Computed values

Compound & Symmetry & System & Theory & Remark & Result \\
\hline
WS2, doped with 10^20.4 cm⁻³ Ta, grown at 950 °C with anion share 0.3 & - & - & r²SCAN & in holes, at the solubility limit & log₁₀ of the upper limit on doping in cm⁻³ 20.72 \\
CaGeN$_{2}$ & R$\bar{3}$m & - & r²SCAN & - & volume 18 Å³/atom \\
GeSSe & - & sheet, two layers, turned 180°, S over Ge & DFT-LDA & - & bilayer E$_{bind}$ per unit area 0.215 J m⁻² \\
monoclinic GeBiSbTe4 & P2, no. 3 & - & GGA-PBE & - & volume 34 Å³/atom \\
CsMnFeTe$_{3}$ & Imm2 & - & r²SCAN linear response & - & linear-response Curie–Weiss temperature Θ$_{CW}$ -1547 K \\
ScAlN$_{2}$ & P3m1 & - & PW91+SOC & doubtful & CBM effective mass 0.79 m_0 \\
NaFeAlF$_{7}$ & Imma & - & r²SCAN+U & - & net magnetic moment μ 0.0 μ_B/atom \\
Nb$_{3}$Sn$_{8}$(001) surface & C2/c & - & r²SCAN+rVV10 & - & γ$_{surf}$ 1.2 J m⁻² \\
Pb$_{4}$Te$_{3}$Se & Pm$\bar{3}$m & - & GGA-PBE & - & compression modulus 40 GPa \\
Ce$_{3}$Ru$_{2}$B$_{2}$N$_{3}$(001) surface & I4/mmm & - & r²SCAN+rVV10 & - & γ$_{surf}$ 1.2 J m⁻² \\
Ga$_{2}$(BO$_{3}$)F$_{3}$ & P2$_{1}$2$_{1}$2 & - & r²SCAN & - & net magnetic moment μ 0.0 μ_B/atom \\
Al$_{2}$BP$_{3}$ & I$\bar{4}$m2 & +0.5% uniaxial strain along [100] & PET-OMat-S (machine-learned potential) & - & average lattice thermal conductivity at 300 K 44.48 W/(m K); lattice thermal conductivity κ$_{⊥}$ (normal to c) at 300 K 48.61 W/(m K); average lattice thermal conductivity of the isotopically pure crystal at 300 K 44.83 W/(m K) \\